DFT results

With PBE, we obtain for Cs3Ta2Te6 (Cmmm) a heat of formation of -0.70 eV/atom.